Formula & Symmetry & Theory & Result \\
\hline
K$_3$TlCl$_4$ & I4/mmm & r2SCAN+rVV10 & first-neighbor distance r(K–Cl) 3.08 Å; first-neighbor distance r(Tl–Cl) 3.13 Å \\
ZrNbN$_2$ & Pbcm & r2SCAN & first-neighbor distance r(Nb–N) 2.20 Å; first-neighbor distance r(Zr–N) 2.24 Å \\
Mg$_7$Al$_{10}$ & R$\bar{3}$m & r2SCAN & Al–Al nearest-neighbor distance 2.61 Å; first-neighbor distance r(Mg–Al) 2.72 Å; Mg–Mg nearest-neighbor distance 3.07 Å \\
TaPt2Zn & P4/mmm & r2SCAN & first-neighbor distance r(Pt–Zn) 2.69 Å; first-neighbor distance r(Ta–Pt) 2.81 Å \\
WRu2Pt & P4/mmm & r2SCAN & first-neighbor distance r(Ru–Pt) 2.71 Å; first-neighbor distance r(W–Ru) 2.71 Å \\
VFeNi$_{14}$ & P4/mmm & r2SCAN & Ni–Ni nearest-neighbor distance 2.47 Å; first-neighbor distance r(V–Ni) 2.47 Å; first-neighbor distance r(Fe–Ni) 2.48 Å \\
ZrRh$_3$Al$_2$ & P4/mmm & r2SCAN & first-neighbor distance r(Rh–Al) 2.57 Å; first-neighbor distance r(Zr–Rh) 2.86 Å \\
Ca$_2$Cu$_3$Zn$_4$Al & P$\bar{4}$m2 & r2SCAN & first-neighbor distance r(Cu–Zn) 2.43 Å; first-neighbor distance r(Zn–Al) 2.52 Å; first-neighbor distance r(Ca–Zn) 3.13 Å \\
Sr$_3$Cu$_2$Zn$_2$Sb$_4$ & P$\bar{3}$m1 & r2SCAN+rVV10 & first-neighbor distance r(Cu–Sb) 2.60 Å; first-neighbor distance r(Zn–Sb) 2.69 Å; first-neighbor distance r(Sr–Sb) 3.32 Å \\
LaSc3Ga4 & Pmma & r2SCAN & Ga–Ga nearest-neighbor distance 2.87 Å; first-neighbor distance r(Sc–Ga) 2.89 Å; first-neighbor distance r(La–Ga) 3.14 Å \\
Zr$_3$Cu$_3$Al$_2$ & P$\bar{6}$2m & r2SCAN & first-neighbor distance r(Cu–Al) 2.41 Å; first-neighbor distance r(Zr–Cu) 2.86 Å \\
CaPt4Bi12 & Im-3 & r2SCAN+rVV10 & first-neighbor distance r(Pt–Bi) 2.78 Å; first-neighbor distance r(Ca–Bi) 3.68 Å \\
MgZr$_6$Zn$_5$ & Immm & r2SCAN & first-neighbor distance r(Zr–Zn) 2.85 Å; first-neighbor distance r(Mg–Zr) 2.94 Å \\
HfOsSi & P$\bar{6}$2m & r2SCAN & first-neighbor distance r(Os–Si) 2.47 Å; first-neighbor distance r(Hf–Si) 2.72 Å \\
CaPtAl$_6$ & P4/mmm & r2SCAN & Al–Al nearest-neighbor distance 2.55 Å; first-neighbor distance r(Pt–Al) 2.55 Å; first-neighbor distance r(Ca–Al) 3.26 Å \\
CsKPdCl6 & P312 & r2SCAN+rVV10 & first-neighbor distance r(Pd–Cl) 2.33 Å; first-neighbor distance r(K–Cl) 3.08 Å; first-neighbor distance r(Cs–Cl) 3.40 Å \\
V$_4$Rh$_5$As$_5$ & I$\bar{4}$ & r2SCAN & first-neighbor distance r(V–Rh) 2.42 Å; first-neighbor distance r(Rh–As) 2.44 Å \\
MgFeGeO$_4$ & Imma & r2SCAN+U & first-neighbor distance r(Ge–O) 1.78 Å; first-neighbor distance r(Mg–O) 2.08 Å; first-neighbor distance r(Fe–O) 2.12 Å \\
MgBr$_2$·2H$_2$O & C2/m & r2SCAN+rVV10 & first-neighbor distance r(O–H) 0.97 Å; first-neighbor distance r(Mg–O) 2.01 Å; first-neighbor distance r(H–Br) 2.35 Å \\
Sc6Ru5Cu & Immm & r2SCAN & first-neighbor distance r(Sc–Ru) 2.74 Å; first-neighbor distance r(Sc–Cu) 2.80 Å \\
TiRhPt$_2$ & P4/mmm & r2SCAN & Pt–Pt nearest-neighbor distance 2.73 Å; first-neighbor distance r(Ti–Rh) 2.73 Å \\
ScZr$_2$Pd$_2$ & P4/mbm & r2SCAN & first-neighbor distance r(Zr–Pd) 2.76 Å; first-neighbor distance r(Sc–Pd) 3.01 Å \\
KHgRu$_2$O$_8$ & P$\bar{1}$ & r2SCAN & first-neighbor distance r(Ru–O) 1.73 Å; first-neighbor distance r(Hg–O) 2.32 Å; first-neighbor distance r(K–O) 2.65 Å \\
Ta$_5$Mo$_2$ & C2/m & r2SCAN & first-neighbor distance r(Ta–Mo) 2.75 Å \\
CsSm(CO$_3$)$_2$ & C2/c & r2SCAN & first-neighbor distance r(C–O) 1.27 Å; first-neighbor distance r(Sm–O) 2.37 Å; first-neighbor distance r(Cs–O) 2.99 Å \\
CaCrO$_3$ & P$\bar{1}$ & r2SCAN+U & first-neighbor distance r(Cr–O) 1.87 Å; first-neighbor distance r(Ca–O) 2.31 Å \\
γ-dicalcium silicate & Pnma & r2SCAN & first-neighbor distance r(Si–O) 1.63 Å; first-neighbor distance r(Ca–O) 2.29 Å \\
ScIrGa$_4$ & Cmcm & r2SCAN & first-neighbor distance r(Ir–Ga) 2.46 Å; Ga–Ga nearest-neighbor distance 2.66 Å; first-neighbor distance r(Sc–Ga) 2.80 Å \\
CoZn$_4$ & I4/m & r2SCAN & first-neighbor distance r(Co–Zn) 2.57 Å \\
Rb$_2$NaMgF$_6$ & Fm$\bar{3}$m & r2SCAN & first-neighbor distance r(Mg–F) 1.97 Å; first-neighbor distance r(Na–F) 2.26 Å; first-neighbor distance r(Rb–F) 2.99 Å \\
K2Sc2HfSe6 & C2/m & r2SCAN+rVV10 & first-neighbor distance r(Hf–Se) 2.67 Å; first-neighbor distance r(Sc–Se) 2.71 Å; first-neighbor distance r(K–Se) 3.24 Å \\
DyTlPo$_2$ & R$\bar{3}$m & r2SCAN+rVV10 & first-neighbor distance r(Dy–Po) 3.16 Å; first-neighbor distance r(Tl–Po) 3.47 Å \\